{"formula": "PbFCl-type CaBrF", "sg": "P4/nmm", "xc": "r²SCAN+rVV10", "formation energy per atom [eV atom⁻¹]": -3.3}
{"formula": "LiCeNi₄", "sg": "F-43m, #216", "xc": "r2SCAN meta-GGA", "formation energy per atom [eV atom⁻¹]": -0.3}
{"formula": "Sc₂Co₂MnRuGe₄", "sg": "C222, #21", "xc": "MACE-MPA-0 (machine-learned potential)", "remark": "not the ground state", "formation energy per atom [eV atom⁻¹]": -0.5}
{"formula": "C₉H₁₀CeNO₁₂", "sg": "P-1, #2", "xc": "r²SCAN+rVV10", "formation energy per atom [eV atom⁻¹]": -1.1}
{"formula": "Rh₄Zn₃Sn", "sg": "P4/mmm, #123", "xc": "r2SCAN meta-GGA", "formation energy per atom [eV atom⁻¹]": -0.5}
{"formula": "TaCu₃Po₄", "sg": "P-43m, #215", "xc": "r²SCAN+rVV10", "formation energy per atom [eV atom⁻¹]": 0.0}
{"formula": "Y₃MgRhIr₂Sn₂", "sg": "Amm2, #38", "xc": "r2SCAN meta-GGA", "formation energy per atom [eV atom⁻¹]": -0.8}
{"formula": "Pd₄AgAl", "sg": "P4/mmm, #123", "xc": "r2SCAN meta-GGA", "formation energy per atom [eV atom⁻¹]": -0.4}
{"formula": "wurtzite InP", "sg": "P63mc", "xc": "r2SCAN meta-GGA", "formation energy per atom [eV atom⁻¹]": -0.4, "observed": "InP (F-43m): formation enthalpy -22.3 kcal/mol, or -0.484 eV/atom (298 K)"}
{"formula": "ZrVAl", "sg": "Amm2", "xc": "r2SCAN meta-GGA", "formation energy per atom [eV atom⁻¹]": -0.3}
{"formula": "α-SnF2", "sg": "C2/c", "xc": "r2SCAN meta-GGA", "formation energy per atom [eV atom⁻¹]": -2.4, "observed": "formation enthalpy -648.5 kJ/mol (298.15 K)"}
{"formula": "Rb₂Yb₂BiP", "sg": "P4mm, #99", "xc": "r²SCAN+rVV10", "formation energy per atom [eV atom⁻¹]": -0.9}